Computed values

* NaCl-type TlBr: revPBE unit cell volume 337.7 Å³, number of atoms in the cell 8, volume per atom 42.21 Å³
* NbZn (space group P4/nmm, No. 129): optB88-vdW unit cell volume (Z = 2) 67.63 Å³
* In2Ga2S3Se (space group Pm): DFT (PBE) unit cell volume 198.9 Å³, number of formula units Z 1
* Sr2Cu2O3 (space group C2/m, No. 12): MACE-MPA-0+D3(BJ) (machine-learned potential) unit cell volume 253.2 Å³, number of formula units Z 2, volume per atom 18.09 Å³